DFT results

- monoclinic HfO2, complex of aluminum incorporated on the hafnium sublattice and indium incorporated on the hafnium sublattice: HSE06 (remark: the host may rearrange around Al_Hf–In_Hf(0)) binding energy (positive if they attract) (between neutral defects) 1.75 eV
- zircon-type ZrSiO4, complex of yttrium incorporated on the zirconium sublattice and yttrium incorporated on the zirconium sublattice: PBE0 binding energy (positive if they attract) (Y_Zr(0) + Y_Zr(0) → Y_Zr–Y_Zr(0)) 0.37 eV, binding energy (positive if they attract) (Y_Zr(-1) + Y_Zr(0) → Y_Zr–Y_Zr(-1)) 0.14 eV, binding energy (positive if they attract) (Y_Zr(-1) + Y_Zr(-1) → Y_Zr–Y_Zr(-2)) -0.33 eV
- cubic C (Fd-3m, cubic), complex of a substitutional silicon dopant and a substitutional tin dopant: HSE06 binding energy (positive if they attract) (Fermi level at the valence band's top) -0.87 eV, binding energy (positive if they attract) (Fermi level at mid-gap) -3.44 eV, binding energy (positive if they attract) (between neutral defects) -3.44 eV
- theta-Al2O3, complex of magnesium incorporated on the aluminum sublattice and magnesium incorporated on the aluminum sublattice: HSE06 binding energy (positive if they attract) (Fermi level at the valence band's top) 0.13 eV, binding energy (positive if they attract) (Fermi level at mid-gap) -0.58 eV, binding energy (positive if they attract) (Fermi level at the conduction band's bottom) -0.58 eV, binding energy (positive if they attract) (between neutral defects) -0.01 eV
- hexagonal La2O3 (P-3m1), Ge on La's site next to a vacancy of La: HSE06 (remark: the host may rearrange around Ge_La–v_La(0); Ge_La–v_La can rearrange into a lower defect; the host may rearrange around v_La(0)) binding energy (positive if they attract) (between neutral defects) 3.35 eV
- wurtzite ZnO, complex of nitrogen incorporated on the oxygen sublattice and nitrogen incorporated on the oxygen sublattice: PBE0 (remark: the host may rearrange around N_O–N_O(+3); the host may rearrange around N_O(+3)) binding energy (positive if they attract) (N_O(0) + N_O(+3) → N_O–N_O(+3)) 3.75 eV
- 2H-MoS2 (P6_3/mmc, hexagonal), complex of chlorine incorporated on the sulfur sublattice and tungsten incorporated on the molybdenum sublattice: HSE06 binding energy (positive if they attract) (Cl_S(+1) + W_Mo(0) → Cl_S–W_Mo(+1)) -0.05 eV, binding energy (positive if they attract) (Cl_S(0) + W_Mo(0) → Cl_S–W_Mo(0)) -0.07 eV
- α-quartz SiO2, complex of hafnium incorporated on the silicon sublattice and a missing oxygen atom: r2SCAN binding energy (positive if they attract) (Hf_Si(0) + v_O(0) → Hf_Si–v_O(0)) 0.05 eV, binding energy (positive if they attract) (Hf_Si(0) + v_O(-1) → Hf_Si–v_O(-1)) 0.69 eV
- monoclinic Ga1 In1 O4 Zn1 (P2/m, monoclinic), complex of tungsten incorporated on the indium sublattice and a missing zinc atom, modeled as an ordered alloy: PBE0 binding energy (positive if they attract) (W_In(+2) + v_Zn(-2) → W_In–v_Zn(0)) 1.67 eV
- wurtzite GaN (P6_3mc, hexagonal), complex of calcium incorporated on the gallium sublattice and fluorine incorporated on the nitrogen sublattice: HSE06 binding energy (positive if they attract) (Fermi level at the valence band's top) 1.40 eV, binding energy (positive if they attract) (Fermi level at mid-gap) 1.91 eV, binding energy (positive if they attract) (Fermi level at the conduction band's bottom) 1.05 eV, binding energy (positive if they attract) (between neutral defects) 3.59 eV
- m-ZrO2, complex of gallium incorporated on the zirconium sublattice and lanthanum incorporated on the zirconium sublattice: PBE0 (remark: the host may rearrange around Ga_Zr–La_Zr(0)) binding energy (positive if they attract) (Ga_Zr(0) + La_Zr(0) → Ga_Zr–La_Zr(0)) 1.99 eV
- 2H-WSe2, complex of a missing tungsten atom and a missing tungsten atom: r2SCAN binding energy (positive if they attract) (v_W(0) + v_W(0) → v_W–v_W(0)) 2.25 eV, binding energy (positive if they attract) (v_W(-1) + v_W(-1) → v_W–v_W(-2)) 1.76 eV
- zincblende GaAs, complex of sulfur incorporated on the arsenic sublattice and tellurium incorporated on the arsenic sublattice: HSE06 (remark: the host may rearrange around S_As–Te_As(0)) binding energy (positive if they attract) (Fermi level at the conduction band's bottom) 0.03 eV, binding energy (positive if they attract) (between neutral defects) 0.03 eV
- α-quartz GeO2 (P3_121, trigonal), complex of aluminum incorporated on the germanium sublattice and fluorine incorporated on the oxygen sublattice: HSE06 binding energy (positive if they attract) (Al_Ge(0) + F_O(+1) → Al_Ge–F_O(+1)) 0.64 eV, binding energy (positive if they attract) (Al_Ge(-1) + F_O(+1) → Al_Ge–F_O(0)) 1.53 eV
- Si-I, complex of a substitutional germanium dopant and a substitutional platinum dopant: HSE06 binding energy (positive if they attract) (Ge_Si(0) + Pt_Si(+2) → Ge_Si–Pt_Si(+2)) -0.01 eV, binding energy (positive if they attract) (Ge_Si(0) + Pt_Si(+1) → Ge_Si–Pt_Si(+1)) -0.06 eV, binding energy (positive if they attract) (Ge_Si(0) + Pt_Si(0) → Ge_Si–Pt_Si(0)) -0.08 eV, binding energy (positive if they attract) (Ge_Si(0) + Pt_Si(-1) → Ge_Si–Pt_Si(-1)) -0.14 eV
- cubic BN, complex of silicon incorporated on the boron sublattice and silicon incorporated on the boron sublattice: HSE06 binding energy (positive if they attract) (Fermi level at the valence band's top) -0.87 eV, binding energy (positive if they attract) (Fermi level at mid-gap) -0.87 eV, binding energy (positive if they attract) (Fermi level at the conduction band's bottom) 2.07 eV, binding energy (positive if they attract) (between neutral defects) 2.25 eV
- beta-Ga2O3 (C2/m, monoclinic), complex of sulfur incorporated on the oxygen sublattice and zirconium incorporated on the gallium sublattice: r2SCAN (remark: S_O–Zr_Ga(+5) may not be converged; the host may rearrange around S_O–Zr_Ga(+5); S_O(+4) may not be converged; the host may rearrange around S_O(+4)) binding energy (positive if they attract) (S_O(+4) + Zr_Ga(+1) → S_O–Zr_Ga(+5)) -1.39 eV
- c-In2O3, complex of carbon incorporated on the oxygen sublattice and a missing oxygen atom: HSE06 (remark: C_O–v_O(+8) may not be converged; the host may rearrange around C_O–v_O(+8); C_O(+6) may not be converged) binding energy (positive if they attract) (Fermi level at the host's own trapped hole's level) -2.73 eV
- ordered Hf0.5Zr0.5O2 (Pc, monoclinic), complex of aluminum incorporated on the zirconium sublattice and gallium incorporated on the hafnium sublattice, modeled as an ordered alloy: HSE06 (remark: some electrons of Al_Zr–Ga_Hf(-4) may be the host's own; the host may rearrange around Al_Zr–Ga_Hf(-4); some electrons of Ga_Hf(-3) may be the host's own; the host may rearrange around Ga_Hf(-3)) binding energy (positive if they attract) (Al_Zr(-1) + Ga_Hf(-3) → Al_Zr–Ga_Hf(-4)) -0.06 eV
- Cu2O (Pn-3m), Zn on Cu's site next to Zn on Cu's site: HSE06 binding energy (positive if they attract) (Fermi level at the valence band's top) -0.36 eV, binding energy (positive if they attract) (Fermi level at mid-gap) 0.15 eV, binding energy (positive if they attract) (between neutral defects) 0.88 eV
- wurtzite AlN (P6_3mc, hexagonal), complex of scandium incorporated on the aluminum sublattice and zirconium incorporated on the aluminum sublattice: PBE0 binding energy (positive if they attract) (Sc_Al(0) + Zr_Al(+1) → Sc_Al–Zr_Al(+1)) 0.01 eV, binding energy (positive if they attract) (Sc_Al(0) + Zr_Al(0) → Sc_Al–Zr_Al(0)) 0.26 eV, binding energy (positive if they attract) (Sc_Al(0) + Zr_Al(-1) → Sc_Al–Zr_Al(-1)) 0.69 eV
- cubic Te1 Zn1 (F-43m, cubic), complex of nitrogen incorporated on the tellurium sublattice and a missing tellurium atom: r2SCAN (remark: N_Te–v_Te can rearrange into a lower defect; v_Te can rearrange into a lower defect) binding energy (positive if they attract) (N_Te(-1) + v_Te(+2) → N_Te–v_Te(+1)) 0.80 eV
- cassiterite (SnO2), complex of niobium incorporated on the tin sublattice and a missing tin atom: HSE06 (remark: Nb_Sn–v_Sn can rearrange into a lower defect; v_Sn(-4) may not be converged; v_Sn can rearrange into a lower defect) binding energy (positive if they attract) (Fermi level at the conduction band's bottom) 3.20 eV
- cubic Y2O3 (Ia-3), Al on Y's site next to N on O's site: HSE06 binding energy (positive if they attract) (Al_Y(0) + N_O(+4) → Al_Y–N_O(+4)) 2.18 eV, binding energy (positive if they attract) (Al_Y(0) + N_O(+3) → Al_Y–N_O(+3)) 2.33 eV, binding energy (positive if they attract) (Al_Y(0) + N_O(+2) → Al_Y–N_O(+2)) 1.67 eV, binding energy (positive if they attract) (Al_Y(0) + N_O(0) → Al_Y–N_O(0)) 0.63 eV, binding energy (positive if they attract) (Al_Y(0) + N_O(-1) → Al_Y–N_O(-1)) 0.28 eV